Computed values

ordered MgSiP₀.₅Sb₁.₅ in #5 / GGA-PBEsol / volume: 27.2 Å³ per atom